Calculated properties

At the DFT (r2SCAN) level, Ba$_4$Nb$_2$WO$_{12}$ [#160] shows a mean on site force constant (Ba) of 106 N/m, a mean on site force constant (Nb) of 503 N/m, a mean on site force constant (W) of 690 N/m and a mean on site force constant (O) of 195 N/m. According to DFT (r2SCAN), layered Li$_2$Ti$_3$O$_7$ has a mean on site force constant (Li) of 59 N/m, a mean on site force constant (Ti) of 405 N/m and a mean on site force constant (O) of 222 N/m. According to DFT (r2SCAN), Hg$_2$SnSiP$_4$ [#82] has a mean on site force constant (Hg) of 73 N/m, a mean on site force constant (Sn) of 181 N/m, a mean on site force constant (Si) of 222 N/m and a mean on site force constant (P) of 171 N/m. At the r²SCAN+U level, CaTiF5 [C2/c] shows a mean on site force constant (Ca) of 140 N/m, a mean on site force constant (Ti) of 377 N/m and a mean on site force constant (F) of 114 N/m.